Computed values

Q: What does DFT (PBEsol) give for rhombohedral InGa4P5 in #160 ([0001] axis strained uniaxially by +2%)?
A: The min. optical phonon freq. at Γ (imag. as negative) is 47.81 cm⁻¹.

Task: estimate the DFT (r2SCAN) result for orthorhombic HgZn4S3Te2 in #44.
Answer: min. optical phonon freq. at Γ (imag. as negative) 20.09 cm⁻¹

Task: estimate the DFT (r2SCAN) result for AgHgSbO4 in I-4.
Answer: min. optical phonon freq. at Γ (imag. as negative) -50.55 cm⁻¹

Task: estimate the DFT (PBEsol) result for HfNbSi2C4 in P3m1.
Answer: min. optical phonon freq. at Γ (imag. as negative) 49.61 cm⁻¹

Q: What does PET-OMat-S (machine-learned potential) give for tetragonal Cu6TaVTe8 in #115?
A: The min. optical phonon freq. at Γ (imag. as negative) is 36.40 cm⁻¹, the mean κ_lat (T = 300 K) is 4.482 W/(m K), the κL perpendicular to c at room temperature is 4.375 W/(m K), the c-axis lattice thermal conductivity at room temperature is 4.696 W/(m K) and the orientation-averaged phonon thermal conductivity at room temperature for isotopically pure material is 4.536 W/(m K).

Task: estimate the hybrid DFT (HSE06) result for Z phase (NbCrN).
Answer: min. optical phonon freq. at Γ (imag. as negative) 146.5 cm⁻¹

Task: estimate the DFT (PBEsol) result for tetragonal Mg2TiRh4In in #123.
Answer: min. optical phonon freq. at Γ (imag. as negative) 118.1 cm⁻¹, phonon resistivity ρph perpendicular to c at room temperature 7.447 uOhm cm, phonon-limited resistivity along the c axis at room temperature 6.278 uOhm cm, electron-phonon coupling strength λ 0.086 and electron mean free path λ (300 K) 34.37 nm

Q: What does SevenNet-0 (machine-learned potential) give for hexagonal Cd2WMoN4 in #187 (remark: doubtful: it relaxed to a cell whose proportions differ from the given one's by over 8%)?
A: The min. optical phonon freq. at Γ (imag. as negative) is -44.57 cm⁻¹.

Q: What does PET-OMAD-S (machine-learned potential) give for trigonal TiWVC3 in #156 (+1% equibiaxial strain in (10-10), other strain components zero)?
A: The min. optical phonon freq. at Γ (imag. as negative) is 93.12 cm⁻¹.

Task: estimate the HSE12 result for orthorhombic Ba2PtO4 in #55.
Answer: min. optical phonon freq. at Γ (imag. as negative) 56.06 cm⁻¹

Q: What does DFT (r2SCAN) give for tetragonal IrTaO4 in #109?
A: The min. optical phonon freq. at Γ (imag. as negative) is 116.4 cm⁻¹, the mean clamped-ion dielectric constant is 7.790 and the zero-frequency electronic refractive index (directional average) is 2.791.

Task: estimate the GFN1-xTB (tight binding) result for rhombohedral Ga3AlN4 in #160 ([11-20] axis strained uniaxially by -1.6%).
Answer: min. optical phonon freq. at Γ (imag. as negative) 74.36 cm⁻¹

Q: What does MACE-MPA-0 (machine-learned potential) give for tetragonal LuHf2NbO8 in #82?
A: The min. optical phonon freq. at Γ (imag. as negative) is 86.96 cm⁻¹.

Q: What does PET-OMat-S (machine-learned potential) give for LiCd2GaS4 in I-42m (+3% biaxial strain in the (001) plane, other dimensions held)?
A: The min. optical phonon freq. at Γ (imag. as negative) is 63.47 cm⁻¹.

Task: estimate the DFT (r2SCAN) result for tetragonal Nb2Pb in #139.
Answer: min. optical phonon freq. at Γ (imag. as negative) 136.4 cm⁻¹

Task: estimate the PET-MAD-S 1.6 (machine-learned potential) result for tetragonal HfPtPdCu in #119.
Answer: min. optical phonon freq. at Γ (imag. as negative) 123.7 cm⁻¹

Task: estimate the SevenNet-l3i5+D3(BJ) (machine-learned potential) result for triclinic SbBr3 in #2 (pressurized to 1 GPa).
Answer: min. optical phonon freq. at Γ (imag. as negative) 27.54 cm⁻¹

Q: What does hybrid DFT (HSE06) give for MnCo3 in R-3m?
A: The min. optical phonon freq. at Γ (imag. as negative) is 110.6 cm⁻¹.

Q: What does r2SCAN+D3(BJ) give for trigonal TiW2O8 in #164 (in the HfW2O8 lattice)?
A: The min. optical phonon freq. at Γ (imag. as negative) is 66.12 cm⁻¹.

Q: What does SG4 give for orthorhombic KTe in #55?
A: The min. optical phonon freq. at Γ (imag. as negative) is 14.68 cm⁻¹.

Task: estimate the DFT (r2SCAN) result for RbK5P2 in P3m1 (-0.75% biaxial strain in the (0001) plane).
Answer: min. optical phonon freq. at Γ (imag. as negative) 52.24 cm⁻¹

Task: estimate the DFT (PBEsol) result for rhombohedral CsK2Ag3Sb2 in #166.
Answer: min. optical phonon freq. at Γ (imag. as negative) 48.27 cm⁻¹

Task: estimate the hybrid DFT (HSE06) result for BaMn2Sn2 in I4/mmm (+2.25% shear strain between [100] and [001]).
Answer: min. optical phonon freq. at Γ (imag. as negative) 36.81 cm⁻¹

Q: What does PET-OMat-S (machine-learned potential) give for wurtzite CdTe?
A: The min. optical phonon freq. at Γ (imag. as negative) is 28.49 cm⁻¹.

Q: What does Stillinger-Weber (force field) give for orthorhombic Zn2HgTe3 in #24?
A: The min. optical phonon freq. at Γ (imag. as negative) is -36.73 cm⁻¹.

Task: estimate the DFT (PBEsol) result for L12 Pt3In in #221 (+1.6% equibiaxial strain in (111), other strain components zero).
Answer: min. optical phonon freq. at Γ (imag. as negative) 91.31 cm⁻¹

Task: estimate the DFT (PBEsol) result for tetragonal Ni2CuZn5 in #139.
Answer: min. optical phonon freq. at Γ (imag. as negative) 79.53 cm⁻¹, phonon resistivity ρph perpendicular to c at room temperature 6.892 uOhm cm, phonon-limited resistivity along the c axis at room temperature 6.027 uOhm cm, electron-phonon coupling strength λ 0.271 and electron mean free path λ (300 K) 12.67 nm

Task: estimate the DFT (PBEsol) result for trigonal ScInGa2N4 in #156.
Answer: min. optical phonon freq. at Γ (imag. as negative) 76.23 cm⁻¹, mean κ_lat (T = 300 K) 47.02 W/(m K), κL perpendicular to c at room temperature 58.17 W/(m K), c-axis lattice thermal conductivity at room temperature 24.71 W/(m K) and orientation-averaged phonon thermal conductivity at room temperature for isotopically pure material 48.83 W/(m K)

Task: estimate the DFT (PBEsol) result for rhombohedral HgZn4SeTe4 in #160.
Answer: min. optical phonon freq. at Γ (imag. as negative) 20.16 cm⁻¹ and κL perpendicular to c at room temperature 2.575 W/(m K)

Q: What does MACE-MPA-0 (machine-learned potential) give for tetragonal Ce2NiRh5B2 in #139?
A: The min. optical phonon freq. at Γ (imag. as negative) is 48.23 cm⁻¹.

Q: What does hybrid DFT (HSE06) give for trigonal TiNb3C2P2 in #156?
A: The min. optical phonon freq. at Γ (imag. as negative) is 136.1 cm⁻¹.

Q: What does DFT (r2SCAN) give for monoclinic AsNO in #9?
A: The min. optical phonon freq. at Γ (imag. as negative) is 185.2 cm⁻¹.